Simulation summary

compound, symmetry, case, theory, remark, result
CaCuScSe3, P21/m, -, HSE06+SOC, -, undoped Seebeck coefficient with scattering by density of states (600 K) -626 μV/K; undoped Seebeck coefficient with scattering by density of states (900 K) -479 μV/K
Hf2Co2Ir2GaAl (1 0 0), "P-4m2, no. 115", HfCoIrAl termination above HfCoIrGa, DFT-r2SCAN, -, work function 4.41 eV
C40 VSi2, P6422, -, DFT-r2SCAN, -, states at the Fermi level 0.52 per eV per atom
amorphous La2Hf2O7, -, "interstitial H, mean over sites", DFT-HSE06, this method failed its lab check; a learned potential made the glass; only 3 of 6 sites gave a value, effective correlation energy U (charge 0) -2.90 eV
TlTaF6 (thallium tantalum fluoride), "Fm-3m, no. 225", "substitutional vanadium impurity at the tantalum site, site fraction 1/4", DSH, doubtful, calculated widest gap near the Fermi level 5.855 eV
intermetallic ScTi2Ir9, "P4/mmm, no. 123", -, DFT-r2SCAN, -, calculated band gap 0.00 eV
YRhPtSi2 (yttrium rhodium platinum silicide), "P4/nmm, no. 129", -, DFT-r2SCAN, -, "electrons per atom (filled shells, Si 3p) 2.8; band centre from the Fermi level (filled shells, Si 3p) -4.23 eV"
Ga2Al4O8(O2), Pnnm, holes, r²SCAN+SOC, "The holes are so heavy that they may hop rather than move in bands, which the calculation assumes", Seebeck coefficient at 600 K (doping 1e+18 per cm³) 796 μV/K; Seebeck coefficient at 600 K (doping 1e+19 per cm³) 598 μV/K; Seebeck coefficient at 600 K (doping 1e+20 per cm³) 400 μV/K; Seebeck coefficient at 600 K (doping 1e+21 per cm³) 205 μV/K
InPaV2O8, I-4, -, DFT-r2SCAN, -, effective density of valence states at 300 K 4.5e+19 per cm³; distance to the next valence band of its spin 0.57 eV; distance to the valence top of the other spin 2.56 eV
MgSn2HgTe4, P2/m, -, OFR2, doubtful: it includes the strain energy of another functional's geometry, energy of formation -0.35 eV/atom
Y2Pt8B (yttrium platinum boride), "Amm2, no. 38", (1 4 0) face, DFT-r2SCAN, -, work function 4.59 eV
CsNa2NpI8 (cesium sodium neptunium iodide), "P2/m, no. 10", -, r²SCAN+U, -, net moment 0.00 μB/atom
intermetallic Ta3Nb2Rh, "P4/mmm, no. 123", -, SevenNet-l3i5 (machine-learned potential), -, volume 17.6 Å³/atom
intermetallic Sr2MgRh2, "Immm, no. 71", -, DFT-r2SCAN, -, colour CIELAB (L*) 74; colour CIELAB (a*) 2; colour CIELAB (b*) 2; colour CIELAB (C*) 3
RbGd(NH2)4, C2/c, -, DFT-r2SCAN, -, largest spin moment within a sphere 6.89 μB
Cs2NaTlAs2, Ibam, -, DFT-HSE06, -, calculated least direct gap 1.23 eV; calculated band gap with spin-orbit coupling 1.03 eV; calculated least direct gap with spin-orbit coupling 1.15 eV
Rb2BaCr2O8 (rubidium barium chromium oxide), "R-3m, no. 166", -, DFT-HSE06, -, electronic permittivity 2.98; refractive index 1.72; birefringence 0.065; reflectance below the gap 0.071; electronic polarisability 20.5 Å³ per formula unit
CaPbHf2O6, Imm2, +3% biaxial strain in the (100) plane, DFT-r2SCAN, -, longest distance from Pb to its first shell of neighbours 2.633 Å; strain normal to the (100) plane -2.104 %
CaCuAgGe2, I-4m2, -, DFT-r2SCAN, -, elastic constant (C11) 134 GPa; elastic constant (C12) 31.5 GPa; elastic constant (C13) 63.5 GPa; elastic constant (C33) 143 GPa; elastic constant (C44) 38.4 GPa; elastic constant (C66) 26.2 GPa
VGaO3, C2/c, random alloy, r²SCAN+U, -, energy of formation -2.32 eV/atom
ScBiO4 (scandium bismuth oxide), "Cmmm, no. 65", under 2 GPa, PET-MAD-S 1.6 (machine-learned potential), -, volume 12.7 Å³/atom
SrSF, C2/m, -, DFT-r2SCAN, -, elastic constant (C46) -3.1 GPa
KNiIrCl6 (potassium nickel iridium chloride), "P312, no. 149", "Cu_{i}^{0} defect, supercell size: 27 atoms", DFT-PBEsol, -, largest shift of a host atom 0.237 Å
zinc oxide (ZnO), -, "V_{O}^{0} defect, neutral", RPA+ on HSE06's orbitals, this method missed its lab check, formation energy (against half a free O2 molecule) 4.45 eV